Simulation summary

Q: What does r²SCAN+rVV10 give for rhombohedral potassium protactinium phosphide (KPaP2) (space group R-3m)?
A: The normalized first moment of the occupied P 3p projected density of states about the VBM is -1.19 eV.

Q: What does r²SCAN+rVV10 give for Rb3Pb2Br2Cl5 (space group I4/mmm)?
A: The normalized first moment of the occupied Br 4p projected density of states about the VBM is -1.80 eV, the per-atom electron population of the occupied Cl(3p) states is 5.6 and the normalized first moment of the occupied Cl 3p projected density of states about the VBM is -2.94 eV.

Task: estimate the r²SCAN+rVV10 result for BaTlBi (space group P3m1).
Answer: normalized first moment of the occupied Bi 6s projected density of states about the VBM -10.39 eV, per-atom electron population of the occupied Bi(6p) states 3.9 and normalized first moment of the occupied Bi 6p projected density of states about the VBM -1.68 eV

Task: estimate the r²SCAN+rVV10 result for NaBaSbSe3 (space group P21/c).
Answer: normalized first moment of the occupied Se 4p projected density of states about the VBM -1.59 eV

Task: estimate the r²SCAN+rVV10 result for tetragonal K2SeI2Br4 (space group I4/m).
Answer: normalized first moment of the occupied Br 4p projected density of states about the VBM -1.42 eV

Task: estimate the r²SCAN+rVV10 result for Ba2CeZnS5 (space group Cmc21).
Answer: normalized first moment of the occupied Zn 3d projected density of states about the VBM -5.94 eV, per-atom electron population of the occupied S(3p) states 5.0 and normalized first moment of the occupied S 3p projected density of states about the VBM -1.56 eV

Q: What does r²SCAN+rVV10 give for monoclinic CrPSe2S2 (space group C2/m)?
A: The normalized first moment of the occupied S 3p projected density of states about the VBM is -2.69 eV.

Q: What does r²SCAN+rVV10 give for orthorhombic barium nickel neptunium sulfide (Ba2NiNpS5) (space group Cmc2_1)?
A: The normalized first moment of the occupied Np 5f projected density of states about the VBM is -1.04 eV, the per-atom electron population of the occupied S(3p) states is 4.9 and the normalized first moment of the occupied S 3p projected density of states about the VBM is -2.39 eV.

Q: What does r2SCAN give for monoclinic potassium lithium cerium sulfide (K2Li2CeS4) (space group C2/m)?
A: The normalized first moment of the occupied S 3p projected density of states about the VBM is -1.13 eV.

Q: What does r²SCAN+rVV10 give for monoclinic TlDyP2Se6 (space group P2_1)?
A: The normalized first moment of the occupied Se 4p projected density of states about the VBM is -2.60 eV.

Q: What does r2SCAN give for monoclinic BaCuSi2P3 (space group P2_1/m)?
A: The normalized first moment of the occupied P 3p projected density of states about the VBM is -3.13 eV.

Task: estimate the r²SCAN+rVV10 result for orthorhombic GdSeI (space group Pmmn).
Answer: normalized first moment of the occupied I 5p projected density of states about the VBM -1.40 eV

Q: What does r²SCAN+rVV10 give for KNaIn2Cl8 (space group I-4)?
A: The normalized first moment of the occupied Cl 3p projected density of states about the VBM is -1.17 eV.

Q: What does r²SCAN+rVV10 give for rhombohedral TlAtBr2 (space group R-3m)?
A: The normalized first moment of the occupied Br 4p projected density of states about the VBM is -2.50 eV.